DFT-r2SCAN gives V₆NiSn in Pm3̄ a magnetic moment of 3.85 μB/formula unit.

r²SCAN+rVV10 predicts that Ta₂MoVS₈ in Pmm2 (remark: another spin order may be lower) has a magnetic moment of 1.99 μB/formula unit.

DFT-PBEsol gives OsInO₄ in P2₁/c a magnetic moment of 0.45 μB/formula unit.

DFT-r2SCAN gives CuCdGaS₃ in I4̄2d a magnetic moment of 0.00 μB/formula unit.

DFT-r2SCAN predicts that Gd₂O₂Se in P6₃/mmc has a magnetic moment of 0.00 μB/formula unit.

r²SCAN+U+rVV10 predicts that cubic perovskite TlMnCl₃ in Pm3̄m has a magnetic moment of 0.00 μB/formula unit.

DFT-r2SCAN predicts that Sr₂CaWO₆ in Imm2 has a magnetic moment of 0.00 μB/formula unit.

DFT-r2SCAN predicts that NaPaKr₂Cl₆ in Fm3̄m has a magnetic moment of 0.00 μB/formula unit.

DFT-r2SCAN predicts that BaCoO₂ in I4̄2d has a magnetic moment of 0.00 μB/formula unit.

DFT-r2SCAN gives EuPdSb in Pnma a magnetic moment of 0.00 μB/formula unit.

r²SCANh predicts that Na2Pa2Ta2O11 in C2/c has a magnetic moment of 0.00 μB/formula unit.

DFT-r2SCAN gives Re2Pt4N in P63/mmc a magnetic moment of 0.00 μB/formula unit.

DFT-PBEsol predicts that Sc2Fe3Cu in P63/mmc has a magnetic moment of 4.02 μB/formula unit.

r²SCAN+rVV10 predicts that Sb₅Se₅S₂ in C2/m has a magnetic moment of 0.00 μB/formula unit.

DFT-r2SCAN predicts that ScNiB₃ in R3̄m has a magnetic moment of 0.00 μB/formula unit.

r²SCAN+rVV10 predicts that MgSiSe3 in C2/m has a magnetic moment of 0.00 μB/formula unit.

DFT-PBEsol gives La₄Pb₃ in I4̄3d a magnetic moment of 0.00 μB/formula unit.

WC predicts that NiCo₂Sn₂ in Pmma has a magnetic moment of 0.48 μB/formula unit.

DFT-PBEsol gives CoPt₃ in P4/nmm (remark: another spin order may be lower) a magnetic moment of 2.11 μB/formula unit.

PBE0 gives lacunar spinel GaV₄S₈ in F4̄3m a magnetic moment of 7.00 μB/formula unit.

DFT-r2SCAN predicts that CaBe₂N₂ in P3̄m1 has a magnetic moment of 0.00 μB/formula unit.

DFT-PBE gives V8Mn15B6 in Fm-3m (remark: another spin order may be lower) a magnetic moment of 0.73 μB/formula unit.

DFT-r2SCAN predicts that K₃Ag₂MnF₉ in P4/mmm (remark: another spin order may be lower) has a magnetic moment of 4.59 μB/formula unit.

DFT-r2SCAN gives Mg₁₉SbCN₉S₂ in P6₃/mmc a magnetic moment of 0.00 μB/formula unit.

r²SCAN+rVV10 gives CsNaSnSeS in Pnma a magnetic moment of 0.00 μB/formula unit.

DFT (LDA) predicts that MgMoO₄ in Cmcm has a magnetic moment of 0.00 μB/formula unit.

HSE06+D3 predicts that Bi3TeCl7 in P3m1 has a magnetic moment of 0.00 μB/formula unit.

r²SCAN+U gives WO in P42/mmc a magnetic moment of 0.00 μB/formula unit.

LDA (VWN) predicts that FePt in P4/nmm has a magnetic moment of 2.98 μB/formula unit.

r²SCAN+rVV10 predicts that TiS in P4/nmm has a magnetic moment of 0.00 μB/formula unit.

DFT (LDA) gives NiAs-type CrTe in P63/mmc a magnetic moment of 3.56 μB/formula unit.

DFT-r2SCAN predicts that ScMgNiSb2 in R3m has a magnetic moment of 0.00 μB/formula unit.